| Formula | Space group | Functional | Main peak of electron energy loss by TDDFT [eV] |
|---|---|---|---|
| B4LiNb | P6/mmm | time-dependent r²SCAN | 22.5 |
| ZnBeTe2 | I-42d | time-dependent r²SCAN | 16.2 |